Computed values

PBE+D3 run on ordered Mg0.5Cd0.5Cl2, 2D sheet finished: calculated bandgap = 4.34 eV
revTPSS run on 6H-germanium carbide, P63mc before relaxation finished: calculated bandgap = 1.91 eV
HSE06@PBE run on cubic perovskite potassium trifluoromagnesate finished: calculated bandgap = 9.53 eV
PBE0 run on layered lithium cobalt dioxide finished: calculated bandgap = 4.96 eV
an optimally tuned hybrid with spin-orbit coupling run on ordered AgTe2I0.5Br0.5 (C2) finished: calculated bandgap = 1.71 eV
HSE06 run on ordered Cd0.5Hg0.5Se (P-4m2) finished: calculated bandgap = 0.34 eV
PW91 run on rhombohedral elemental antimony finished: calculated bandgap = 0.00 eV [experiment: Sb (amorphous): band gap 0.1 eV]
r2SCAN run on VRuAs (Pnma) finished: calculated bandgap = 0.00 eV
DD-RSH-CAM with spin-orbit coupling run on rubidium dibromoiodate (RbIBr2) (Pnma) finished: calculated bandgap = 3.99 eV
PBE run on WCu2Pt (P4/mmm) finished: calculated bandgap = 0.00 eV
PBE run on Be2Ge (Fm-3m) finished: calculated bandgap = 0.00 eV
HSE06 run on germanium(II) bromide (GeBr2) (Pmn21) finished: calculated bandgap = 2.33 eV
r2SCAN run on ThAgSi (P63/mmc) finished: calculated bandgap = 0.00 eV
GLLB-SC run on caesium lead chloride (CsPbCl3) (I4/mcm), using the CsPbBr3 cell parameters finished: calculated bandgap = 4.50 eV
HSE06+D3 run on LiCaAs (Pnma) finished: calculated bandgap = 1.62 eV
G0W0 with spin-orbit coupling run on Hg3S2F2 (I213) finished: calculated bandgap = 3.42 eV